Ca2Se3O8 (#2), Y on the Ca site (Y_Ca), 2i site at (0.26, 0.54, 0.65), under the growth conditions most favorable for the defect by r2SCAN with HSE06 band edges (remark: further charges may be stable) → E_form at the VBM (q = +1) -1.95 eV
BiTeI (#11), H interstitial (H_i), under the most favorable growth conditions for the defect by r2SCAN+rVV10 with HSE06 band edges (remark: further charges may be stable) → E_form at the VBM (q = +1) 0.80 eV, E_form at the VBM (q = -1) 3.27 eV
RbZn2BO3Cl2 (#155), H interstitial (H_i), under the most favorable growth conditions for the defect by r2SCAN with HSE06 band edges → E_form at the VBM (q = +1) -1.51 eV, E_form at the VBM (q = 0) 2.93 eV, E_form at the VBM (q = -1) 5.94 eV
WSeS (#187), F on the Se site (F_Se), under the most favorable growth conditions for the defect by r2SCAN+rVV10 with HSE06 band edges (remark: further charges may be stable) → E_form at the VBM (q = +1) 0.78 eV, E_form at the VBM (q = -1) 3.59 eV
CdMg2O3 (#164), In on the Cd site (In_Cd), under the most favorable growth conditions for the defect by r2SCAN with HSE06 band edges → E_form at the VBM (q = +1) -2.37 eV, E_form at the VBM (q = 0) 1.25 eV
α-GaCuO2, Ga-on-Cu antisite defect (Ga_Cu), under the most favorable growth conditions for the defect by r2SCAN with HSE06 band edges (remark: further charges may be stable) → E_form at the VBM (q = +2) 1.21 eV, E_form at the VBM (q = +1) 1.83 eV, E_form at the VBM (q = 0) 3.13 eV
Y4GeTe4 (C2/m), B on Ge's site, in the growth that favours it most by r2SCAN+rVV10 with HSE06 band edges (remark: further charges may be stable) → E_form at the VBM (q = -1) 2.53 eV
CsYCdSe3 (Cmcm), Y on Cd's site, in the growth that favours it most by r2SCAN+rVV10 with HSE06 band edges (remark: further charges may be stable) → E_form at the VBM (q = +1) -0.07 eV, E_form at the VBM (q = -1) 5.47 eV
Y6SeO12 (#148), Ca on the Y site (Ca_Y), Δμ from equilibrium with the host's decomposition products by r2SCAN with HSE06 band edges → E_form at the VBM (q = 0) 1.89 eV, E_form at the VBM (q = -1) 3.12 eV
CuYBaTe2Se (#63), Cu vacancy (V_Cu), under the most favorable growth conditions for the defect by r2SCAN+rVV10 with HSE06 band edges → E_form at the VBM (q = +1) 0.99 eV, E_form at the VBM (q = 0) 0.78 eV, E_form at the VBM (q = -1) 0.81 eV
orthorhombic MgSiN2, Mg-on-Si antisite defect (Mg_Si), under the most favorable growth conditions for the defect by r2SCAN with HSE06 band edges → E_form at the VBM (q = -1) 5.34 eV, E_form at the VBM (q = -2) 7.45 eV
Ga2Cu2SeS3 (#5), F on the Se site (F_Se), under the most favorable growth conditions for the defect by r2SCAN with HSE06 band edges → E_form at the VBM (q = +1) 0.59 eV, E_form at the VBM (q = 0) 2.15 eV, E_form at the VBM (q = -1) 3.25 eV, E_form at the VBM (q = -2) 5.84 eV, E_form at the VBM (q = -3) 8.09 eV